Within HSE06 + SOC, electrons in the conduction band of calcium yttrium fluoride CaY2F8 (Fmm2) is found to have a thermopower S with 1e+18 carriers/cm³ at 300 K of -430 μV/K, a thermopower S with 1e+19 carriers/cm³ at 300 K of -238 μV/K and a thermopower S with 1e+20 carriers/cm³ at 300 K of -82 μV/K.

Within r²SCAN + SOC, holes in FeAsP (P21/c) (remark: The undoped crystal's own electrons and holes change the coefficient by 10 μV/K or more up to 10¹⁹ per cm³ at 600 K and up to 10²⁰ at 900 K, and the second set's often at heavier doping and lower temperature too. Those values, of which some even have their sign reversed, hang on the gap, and on giving electrons and holes the same relaxation time. r2SCAN usually makes a gap too narrow) is found to have a thermopower S with 1e+18 carriers/cm³ at 300 K of 722 μV/K, a thermopower S with 1e+19 carriers/cm³ at 300 K of 524 μV/K, a thermopower S with 1e+20 carriers/cm³ at 300 K of 328 μV/K and a thermopower S with 1e+21 carriers/cm³ at 300 K of 145 μV/K.

Electrons in the conduction band of SnGeSi2 (I-42d) was studied in r²SCAN + SOC (remark: The undoped crystal's own electrons and holes change the coefficient by 10 μV/K or more up to 10¹⁹ per cm³ at 900 K, and the second set's often at heavier doping and lower temperature too. Those values hang on the gap, and on giving electrons and holes the same relaxation time. r2SCAN usually makes a gap too narrow. HSE06 gives these bands a gap of 0.97 eV), where its thermopower S with 1e+18 carriers/cm³ at 300 K equals -444 μV/K, its thermopower S with 1e+19 carriers/cm³ at 300 K equals -257 μV/K, its thermopower S with 1e+20 carriers/cm³ at 300 K equals -125 μV/K and its thermopower S with 1e+21 carriers/cm³ at 300 K equals -51 μV/K.

Electrons in the conduction band of strontium lanthanum tantalum oxide Sr2LaTaO6 (P21/c) was studied in r²SCAN + SOC, where its thermopower S with 1e+18 carriers/cm³ at 300 K equals -489 μV/K, its thermopower S with 1e+19 carriers/cm³ at 300 K equals -294 μV/K, its thermopower S with 1e+20 carriers/cm³ at 300 K equals -130 μV/K and its thermopower S with 1e+21 carriers/cm³ at 300 K equals -87 μV/K.

Electrons in LiLa4CuO8 (Cmmm) was studied in HSE06 + SOC, where its thermopower S with 1e+18 carriers/cm³ at 300 K equals -667 μV/K, its thermopower S with 1e+19 carriers/cm³ at 300 K equals -469 μV/K, its thermopower S with 1e+20 carriers/cm³ at 300 K equals -270 μV/K and its thermopower S with 1e+21 carriers/cm³ at 300 K equals -82 μV/K.

Within HSE06 + SOC, electrons in the conduction band of gallium aluminum phosphide GaAl4P5 (Imm2) is found to have a thermopower S with 1e+18 carriers/cm³ at 300 K of -461 μV/K, a thermopower S with 1e+19 carriers/cm³ at 300 K of -266 μV/K, a thermopower S with 1e+20 carriers/cm³ at 300 K of -101 μV/K and a thermopower S with 1e+21 carriers/cm³ at 300 K of -30 μV/K.

Within HSE06 + SOC, electrons in BaPt(SO4)2 (C2/m) is found to have a thermopower S with 1e+18 carriers/cm³ at 300 K of -730 μV/K, a thermopower S with 1e+19 carriers/cm³ at 300 K of -532 μV/K, a thermopower S with 1e+20 carriers/cm³ at 300 K of -332 μV/K and a thermopower S with 1e+21 carriers/cm³ at 300 K of -122 μV/K.

Electrons in the conduction band of barium strontium telluride BaSrTe4 (P4/nbm) was studied in HSE06 + SOC, where its thermopower S with 1e+18 carriers/cm³ at 300 K equals -574 μV/K, its thermopower S with 1e+19 carriers/cm³ at 300 K equals -377 μV/K, its thermopower S with 1e+20 carriers/cm³ at 300 K equals -195 μV/K and its thermopower S with 1e+21 carriers/cm³ at 300 K equals -79 μV/K.

Within r²SCAN + SOC, electrons in the conduction band of gallium(III) telluride (Imm2) (remark: The undoped crystal's own electrons and holes change the coefficient by 10 μV/K or more up to 10¹⁸ per cm³ at 600 K and up to 10¹⁹ at 900 K, and the second set's often at heavier doping and lower temperature too. Those values hang on the gap, and on giving electrons and holes the same relaxation time. r2SCAN usually makes a gap too narrow. HSE06 gives these bands a gap of 0.92 eV) is found to have a thermopower S with 1e+18 carriers/cm³ at 300 K of -488 μV/K, a thermopower S with 1e+19 carriers/cm³ at 300 K of -295 μV/K, a thermopower S with 1e+20 carriers/cm³ at 300 K of -128 μV/K and a thermopower S with 1e+21 carriers/cm³ at 300 K of -46 μV/K.

Positive charge carriers (holes) in hafnium titanate (I41/a) was studied in r²SCAN + SOC, where its thermopower S with 1e+18 carriers/cm³ at 300 K equals 655 μV/K, its thermopower S with 1e+19 carriers/cm³ at 300 K equals 457 μV/K, its thermopower S with 1e+20 carriers/cm³ at 300 K equals 266 μV/K and its thermopower S with 1e+21 carriers/cm³ at 300 K equals 122 μV/K.

Electrons in the conduction band of zinc nitrate (R-3) was studied in HSE06 + SOC (remark: The electrons are so heavy that they may hop rather than move in bands, which the calculation assumes), where its thermopower S with 1e+18 carriers/cm³ at 300 K equals -738 μV/K, its thermopower S with 1e+19 carriers/cm³ at 300 K equals -540 μV/K, its thermopower S with 1e+20 carriers/cm³ at 300 K equals -345 μV/K and its thermopower S with 1e+21 carriers/cm³ at 300 K equals -169 μV/K.

Within r²SCAN + SOC, positive charge carriers (holes) in cubic perovskite cesium cadmium fluoride (Pm-3m) is found to have a thermopower S with 1e+18 carriers/cm³ at 300 K of 700 μV/K, a thermopower S with 1e+19 carriers/cm³ at 300 K of 502 μV/K, a thermopower S with 1e+20 carriers/cm³ at 300 K of 303 μV/K and a thermopower S with 1e+21 carriers/cm³ at 300 K of 109 μV/K.